r²SCAN gives Eu2Ni3Sb4 [P-4m2] a magnetic moment of 0.00 μB per formula unit.